First-principles data

compound; space group; system; theory; remark; result
monoclinic BaCoO5Y2; P21/c, No. 14; temperature: 300; r²SCAN+U; without scattering by spins; "lattice thermal conductivity along the most conductive direction at 300 K (BTE, r2SCAN+U) 3.22 W/(m K); directionally averaged isotopically pure lattice thermal conductivity κ_lat at 300 K from the Boltzmann transport equation with r²SCAN+U 2.73 W/(m K); κph,a (300 K, r2SCAN+U BTE) 3.22 W/(m K); b-axis lattice thermal conductivity κl at T = 300 K from Boltzmann transport theory at the r²SCAN+U level 2.58 W/(m K); phonon thermal conductivity in the c direction at 300 K from the BTE with r2SCAN+U force constants 2.39 W/(m K)"
orthorhombic Cu2O4Sr; Fmmm, No. 69; temperature: 300; r²SCAN+U; -; "lattice thermal conductivity along the most conductive direction at 300 K (BTE, r2SCAN+U) 30.86 W/(m K); directionally averaged isotopically pure lattice thermal conductivity κ_lat at 300 K from the Boltzmann transport equation with r²SCAN+U 14.14 W/(m K); Γ_4ph/Γ_total of heat-carrying phonons at 300 K (r2SCAN+U, BTE) 8.2 %; phonon mean free path at 50% cumulative lattice thermal conductivity at 300 K (BTE, r2SCAN+U) 20.6 nm; κph,a (300 K, r2SCAN+U BTE) 30.86 W/(m K); b-axis lattice thermal conductivity κl at T = 300 K from Boltzmann transport theory at the r²SCAN+U level 4.89 W/(m K)"
monoclinic Cd2MnNiO4; P2/c, No. 13; temperature: 300; r²SCAN+U; without scattering by spins; "lattice thermal conductivity along the most conductive direction at 300 K (BTE, r2SCAN+U) 6.91 W/(m K); directionally averaged isotopically pure lattice thermal conductivity κ_lat at 300 K from the Boltzmann transport equation with r²SCAN+U 6.62 W/(m K); κph,a (300 K, r2SCAN+U BTE) 6.46 W/(m K); b-axis lattice thermal conductivity κl at T = 300 K from Boltzmann transport theory at the r²SCAN+U level 6.55 W/(m K); phonon thermal conductivity in the c direction at 300 K from the BTE with r2SCAN+U force constants 6.87 W/(m K)"
tetragonal MoO4Ta; I41md, No. 109; temperature: 300; r²SCAN+U; without scattering by spins; "lattice thermal conductivity along the most conductive direction at 300 K (BTE, r2SCAN+U) 19.18 W/(m K); directionally averaged isotopically pure lattice thermal conductivity κ_lat at 300 K from the Boltzmann transport equation with r²SCAN+U 16.63 W/(m K); κph,a (300 K, r2SCAN+U BTE) 14.97 W/(m K); b-axis lattice thermal conductivity κl at T = 300 K from Boltzmann transport theory at the r²SCAN+U level 14.97 W/(m K); phonon thermal conductivity in the c direction at 300 K from the BTE with r2SCAN+U force constants 19.18 W/(m K)"